Within r2SCAN+rVV10, K5Te3 (I4/m) is found to have an electron band mass of 0.24 m_e. Within r2SCAN, Ca11Ga7 (Fm-3m) is found to have a partial DOS of Ca 3d states at EF per eV and Ca atom of 0.30, a partial DOS of Ga 4s states at EF per eV and Ga atom of 0.019 and a partial DOS of Ga 4p states at EF per eV and Ga atom of 0.64.